First-principles data

Compound & Symmetry & Theory & Remark & Result \\
\hline
Ca4Ir2Co2AlGa & C2 & DFT (PBEsol) & - & unit cell volume (20 atoms) 387.2 Å³; volume per atom 19.36 Å³ \\
hafnium tantalum silicide (Hf$_{2}$TaSi$_{2}$) & P4/mbm & DFT (PBEsol) & - & conventional cell volume 168.1 Å³; number of atoms in the cell 10 \\
rhombohedral Bi & R-3m & r2SCAN+D3 & - & unit cell volume (hexagonal axes, 6 atoms) 213.3 Å³ \\
calcium hafnium selenide (Ca$_{2}$HfSe$_{4}$) & P2$_{1}$/m & r2SCAN meta-GGA & - & conventional cell volume (14 atoms) 399.2 Å³; volume per atom 28.52 Å³ \\
magnesium tin telluride (MgSn$_{4}$Te$_{5}$) & I4/m & LAK & - & unit-cell volume 687.4 Å³; number of atoms in the cell 20 \\
In$_{2}$Al$_{2}$AsP$_{3}$ & R3m & DFT (PBEsol) & - & cell volume V (hexagonal axes) 562.0 Å³; number of formula units Z 3 \\
CaCN2 & I4/mcm & r2SCAN meta-GGA & - & volume of the unit cell 193.6 Å³; number of formula units Z 4; volume per atom 12.10 Å³ \\
MnNiB2P2 & Pm & DFT (PBEsol) & - & conventional cell volume (Z = 1) 63.46 Å³; volume per atom 10.58 Å³ \\
Nb2MnFe3 & P63/mmc & r2SCAN meta-GGA & - & cell volume (12 atoms) 165.0 Å³; volume per atom 13.75 Å³ \\
W-Ta-Al compound WTaAl$_{10}$ & P312 & SevenNet-l3i5 (machine-learned potential) & - & unit-cell volume 188.5 Å³; number of atoms in the cell 12 \\
9R-BaRuO3 & R-3m & r2SCAN+D4 & - & volume of the unit cell (hexagonal axes) 616.5 Å³; number of formula units Z 9 \\
scandium yttrium nitride (Sc$_{5}$YN$_{6}$) & P2/m & r2SCAN meta-GGA & - & volume of the conventional unit cell 144.1 Å³; number of formula units Z 1 \\
NbSSe & P$\bar{6}$m2 & GFN1-xTB (tight binding) & - & cell volume V 99.45 Å³; number of formula units Z 2; volume per atom 16.57 Å³ \\
Ti₂BiScO₆ & R3 & PET-OMat-S (machine-learned potential) & - & cell volume V (hexagonal axes, 30 atoms) 358.8 Å³ \\
Sr$_{4}$In$_{6}$O$_{12}$S & I$\bar{4}$3m & r2SCAN meta-GGA & - & conventional cell volume 1031 Å³; number of atoms in the cell 46 \\
Cu-In compound CuIn & Pm$\bar{3}$m & r2SCAN meta-GGA & - & volume of the conventional unit cell 34.06 Å³; number of atoms in the cell 2; volume per atom 17.03 Å³ \\
ytterbium oxide selenide & P$\bar{3}$m1 & DFT (PBEsol) & doubtful & cell volume V (5 atoms) 81.96 Å³ \\
Ta-V-Nb-Ru compound TaVNbRu & Imma & PET-OMAD-S (machine-learned potential) & - & unit cell volume 244.7 Å³; number of formula units Z 4; volume per atom 15.29 Å³ \\
Ca-Pd-Al compound CaPd$_{3}$Al$_{2}$ & P6/mmm & r2SCAN meta-GGA & - & unit cell volume (6 atoms) 106.4 Å³ \\
Co-Ni-Zn compound CoNi$_{2}$Zn & R$\bar{3}$m & r2SCAN meta-GGA & doubtful & unit cell volume (hexagonal axes) 133.8 Å³; number of formula units Z 3 \\
Li$_{3}$CaLuSiN$_{4}$ & C2/m & r2SCAN meta-GGA & - & volume of the unit cell 423.6 Å³; number of formula units Z 4 \\
breithauptite (nickel monoantimonide) & - & r2SCAN meta-GGA & - & cell volume V 68.48 Å³; number of atoms in the cell 4; volume per atom 17.12 Å³ \\
La$_{3}$Ta$_{2}$N$_{3}$O$_{4}$ & I$\bar{4}$m2 & r2SCAN meta-GGA & - & cell volume 339.3 Å³; number of formula units Z 2 \\
AgCuHgSiS$_{4}$ & I$\bar{4}$ & DFT (PBEsol) & - & unit cell volume 322.1 Å³; number of atoms in the cell 16 \\